{"compound": "AuCsH3", "space_group": "I4/mmm", "method": "BLYP", "unit cell volume [Å³]": 444.1, "number of atoms in the cell": 20}
{"compound": "YbAu", "space_group": "Pm-3m", "method": "r2SCAN+rVV10", "unit cell volume [Å³]": 44.18, "number of atoms in the cell": 2}
{"compound": "ZrPSe", "space_group": "Immm", "method": "r2SCAN+SOC", "unit cell volume [Å³]": 232.6, "number of formula units Z": 4}
{"compound": "PdIrCa", "space_group": "Imma", "method": "DFT-r2SCAN", "unit cell volume (12 atoms) [Å³]": 219.5}
{"compound": "PdSrAs", "space_group": "P63/mmc", "method": "optB88-vdW", "unit cell volume [Å³]": 143.8, "number of atoms in the cell": 6, "volume per atom [Å³]": 23.97}
{"compound": "AgHI", "space_group": "C2/m", "method": "r2SCAN+rVV10", "unit cell volume (Z = 4) [Å³]": 313.2, "volume per atom [Å³]": 26.10}
{"compound": "Ni3MgO7", "space_group": "R-3c", "method": "DFT-r2SCAN", "unit cell volume (hexagonal axes, Z = 12) [Å³]": 1365}
{"compound": "potassium bisulfate", "space_group": "P21", "method": "r2SCAN+rVV10", "unit cell volume (Z = 2) [Å³]": 179.9}
{"compound": "BaCaN4", "space_group": "C2", "method": "PET-OMat-S (machine-learned potential)", "unit cell volume (12 atoms) [Å³]": 193.7}
{"compound": "Ba5SSe4", "space_group": "Immm", "method": "DFT-PBEsol", "unit cell volume [Å³]": 688.4, "number of formula units Z": 2, "volume per atom [Å³]": 34.42}
{"compound": "Ga2PdYb", "space_group": "Cmcm", "method": "DFT-r2SCAN", "unit cell volume [Å³]": 293.3, "number of atoms in the cell": 16}
{"compound": "OsGaSr2O6", "space_group": "R-3m", "method": "r2SCAN+rVV10", "unit cell volume (hexagonal axes, 60 atoms) [Å³]": 720.6}
{"compound": "PdSr3Ba2", "space_group": "Immm", "method": "DFT-PBEsol", "unit cell volume [Å³]": 568.5, "number of formula units Z": 2, "volume per atom [Å³]": 47.38}
{"compound": "RhLaSiN", "space_group": "P4/nmm", "method": "HISS", "unit cell volume (Z = 2) [Å³]": 129.1}
{"compound": "sodium hexafluoroscandate", "space_group": "Fm-3m", "method": "DFT-r2SCAN", "unit cell volume [Å³]": 569.6, "number of atoms in the cell": 40}
{"compound": "pseudowollastonite-type strontium metasilicate", "method": "r2SCAN0", "unit cell volume [Å³]": 883.2, "number of formula units Z": 12}
{"compound": "NbAlCa2O6", "space_group": "P21/c", "method": "DFT-r2SCAN", "unit cell volume [Å³]": 221.2, "number of formula units Z": 2, "volume per atom [Å³]": 11.06}
{"compound": "HgAg2SiTe2Se2", "space_group": "Pc", "method": "r2SCANh+SOC", "unit cell volume [Å³]": 453.4, "number of atoms in the cell": 16, "volume per atom [Å³]": 28.33}
{"compound": "Cr3RuAg4B2", "space_group": "P4/mbm", "method": "DFT-PBE", "unit cell volume (20 atoms) [Å³]": 295.8, "volume per atom [Å³]": 14.79}
{"compound": "Cu2(SO4)3", "space_group": "C2/c", "method": "DFT-r2SCAN", "unit cell volume (68 atoms) [Å³]": 853.4, "volume per atom [Å³]": 12.55}
{"compound": "In3BPSb3", "space_group": "R3m", "method": "SG4", "unit cell volume (hexagonal axes, 24 atoms) [Å³]": 664.9}
{"compound": "Li2SrGa2", "space_group": "I4/mmm", "method": "DFT-PBEsol", "unit cell volume [Å³]": 213.5, "number of formula units Z": 2}
{"compound": "W2SiB2", "space_group": "Cmmm", "method": "DFT-r2SCAN", "unit cell volume (Z = 2) [Å³]": 106.6, "volume per atom [Å³]": 10.66}
{"compound": "SnInTi6", "space_group": "P-6m2", "method": "MACE-MPA-0 (machine-learned potential)", "unit cell volume (Z = 1) [Å³]": 144.1}